{"compound": "scheelite LuNbO4", "space_group": "I41/a", "method": "DFT-r2SCAN", "remark": "elastically unstable", "elastic stiffness constant C16 [GPa]": 51.5}